DFT results

| Compound | Space group | Method | Remark | Result |
|---|---|---|---|---|
| LiGe2N3 | Cmc21, orthorhombic | r2SCAN | - | cell volume V 265.4 Å³; number of atoms in the cell 24 |
| Pd3Se2 | C2/c, monoclinic | r2SCAN | - | cell volume V 350.2 Å³; number of formula units Z 4; volume per atom 17.51 Å³ |
| K2MgC2O6 | R-3m, rhombohedral | LDA+U | - | cell volume V (hexagonal axes) 372.0 Å³; number of atoms in the cell 33 |
| MgZn4Se3Te2 | R3m, rhombohedral | r2SCAN+rVV10 | - | cell volume V (hexagonal axes) 765.4 Å³; number of atoms in the cell 30; volume per atom 25.51 Å³ |
| BaGaGeH | P3m1, trigonal | PET-MAD-S 1.6 (machine-learned potential) | - | cell volume V (4 atoms) 85.05 Å³; volume per atom 21.26 Å³ |
| InAl2BAs4 | R3m, rhombohedral | r2SCAN | - | cell volume V (hexagonal axes) 528.1 Å³; number of atoms in the cell 24; volume per atom 22.00 Å³ |
| Mn3ZnS4 | Pm-3m, cubic | LDA | - | cell volume V (8 atoms) 115.5 Å³ |
| NbB2 | R-3m, rhombohedral | r2SCAN | - | cell volume V (hexagonal axes) 177.8 Å³; number of atoms in the cell 18 |
| Mg14FeVO16 | Pmmm, orthorhombic | r2SCAN+U | - | cell volume V 301.4 Å³; number of atoms in the cell 32; volume per atom 9.420 Å³ |
| K2SbF5 | Cmcm, orthorhombic | r2SCAN+rVV10 | - | cell volume V (32 atoms) 519.4 Å³ |
| PdAuCuSn2 | P3m1, trigonal | PBEsol | - | cell volume V (10 atoms) 186.7 Å³; volume per atom 18.67 Å³ |
| AgPdO(AsO4) | C2/c, monoclinic | r2SCAN | - | cell volume V 393.0 Å³; number of atoms in the cell 32 |
| RuCo7 | P4/mmm, tetragonal | SevenNet-l3i5 (machine-learned potential) | - | cell volume V (8 atoms) 89.25 Å³ |
| ZrSSe | Pmn21, orthorhombic | HSE06+D3 | - | cell volume V (Z = 4) 299.8 Å³; volume per atom 24.98 Å³ |
| Pt3Sn2Sb4 | Pm, monoclinic | r2SCAN | - | cell volume V 425.9 Å³; number of formula units Z 2 |
| Sc7GaN8 | C2/m | PBE | - | cell volume V 361.3 Å³; number of formula units Z 2 |
| Ag3CuSe2 | Ibam | r2SCAN | - | cell volume V 488.6 Å³; number of atoms in the cell 24 |
| Ba2FeLi | R3m | PBEsol | not the ground state | cell volume V (hexagonal axes, 12 atoms) 432.3 Å³; volume per atom 36.03 Å³ |
| GeSi8C | R3m, rhombohedral | GFN1-xTB (tight binding) | - | cell volume V (hexagonal axes) 599.0 Å³; number of formula units Z 3; volume per atom 19.97 Å³ |
| Pb2Cu10O4(SeO3)4Cl7 | Cm, monoclinic | r2SCAN+rVV10 | - | cell volume V 1342 Å³; number of formula units Z 2 |
| wurtzite CdTe | - | r2SCAN | - | cell volume V 141.1 Å³; number of atoms in the cell 4 |
| LaCoO3 | R-3c, rhombohedral | r2SCAN+U | - | cell volume V (hexagonal axes, 30 atoms) 334.8 Å³ |
| AgMnS2 | R3m, rhombohedral | SevenNet-l3i5 (machine-learned potential) | - | cell volume V (hexagonal axes, 12 atoms) 209.7 Å³; volume per atom 17.48 Å³ |
| InScAl2N4 | P3m1, trigonal | PET-OMat-S (machine-learned potential) | - | cell volume V 103.4 Å³; number of formula units Z 1; volume per atom 12.93 Å³ |
| MoPt5 | P4/mmm, tetragonal | MS1 | - | cell volume V 88.89 Å³; number of formula units Z 1 |
| Ni2GaSb | P-6m2, hexagonal | LDA | - | cell volume V (Z = 1) 59.90 Å³ |
| ZrMo3N2 | Amm2, orthorhombic | HISS | - | cell volume V 153.7 Å³; number of formula units Z 2 |
| Y8P4Te3Se | Imm2, orthorhombic | PET-MAD-S 1.6 (machine-learned potential) | - | cell volume V 823.0 Å³; number of formula units Z 2 |
| PdTe2 | P-3m1 | MACE-MPA-0 (machine-learned potential) | - | cell volume V 76.23 Å³; number of formula units Z 1; volume per atom 25.41 Å³ |
| CoSn17Se35F | Cm, monoclinic | r2SCAN+rVV10 | - | cell volume V 2793 Å³; number of atoms in the cell 108 |
| CaZn3Cu2 | P6/mmm, hexagonal | r2SCAN | - | cell volume V (Z = 1) 97.10 Å³; volume per atom 16.18 Å³ |
| SnSe2 | P42/mnm, tetragonal | PBE | - | cell volume V 177.6 Å³; number of formula units Z 2 |